Simulation summary

[DFT (PBE)] Pd4 Sc5 Si6 (Immm, #71): cell volume V (Z = 2) = 503.7 Å³
[HSEsol] LiInS2 (lithium indium sulfide) (P3m1, #156): cell volume V (Z = 1) = 79.48 Å³, volume per atom = 19.87 Å³
[DFT (PBEsol)] Ca3 N1 Na1 (P3m1, #156): cell volume V = 143.7 Å³, number of formula units Z = 1, volume per atom = 28.74 Å³
[SevenNet-0 (machine-learned potential)] Hf4CoGa (P4/mcc): cell volume V = 228.1 Å³, number of atoms in the cell = 12
[DFT (PBE)] Ru2 Si3 W1 Zr3 (Amm2, #38): cell volume V (Z = 2) = 294.1 Å³
[RPBE] GdCd4O(BO3)3 (Cm): cell volume V = 467.3 Å³, number of formula units Z = 2, volume per atom = 12.98 Å³
[LAK] In3 Pd2 (P-3m1, #164): cell volume V (Z = 1) = 107.4 Å³
[hybrid DFT (HSE06)] Si2N3H (Cmc21): cell volume V = 240.7 Å³, number of atoms in the cell = 24